DFT results

r2SCAN gives Ni3AlO3N (space group Pm-3m) a magnetic moment of 0.00 μB/formula unit. r2SCAN predicts that Ba2FeWO6 double perovskite (space group Fm-3m) has a magnetic moment of 4.0 μB/formula unit. r2SCAN gives Zr2Ta2SiB6 (space group P-6m2) a magnetic moment of 0.00 μB per formula unit. r2SCAN gives Sr5Ir6O18 (space group Im-3) a net moment per formula unit of 0.00 μB. r2SCAN+rVV10 gives CsMnS2 (space group I-42d) a magnetic moment per formula unit of 4.0 μB. r2SCAN+rVV10 gives TaTi2 (space group Fd-3m) (remark: another spin order may be lower) a net moment of 2.06 μB/formula unit. r2SCAN+rVV10 predicts that LiB5C (space group P212121) has a total magnetic moment of 0.00 μB per formula unit. r2SCAN+rVV10 gives LaNi2Sn2 (space group P4/nmm) a total spin moment per formula unit of 0.00 μB. HSE06 gives Cu2B2Se3S (space group C2) a magnetic moment of 0.00 μB per formula unit. RPBE predicts that EuIr2Si2 (space group I4/mmm) has a total spin moment of 6.81 μB per formula unit. r2SCAN gives AgScHfO4 (space group Pnma) a magnetic moment of 0.00 μB/formula unit. r2SCAN+rVV10 predicts that Cs2KAcI6 (space group R3) has a total spin moment of 0.00 μB/formula unit.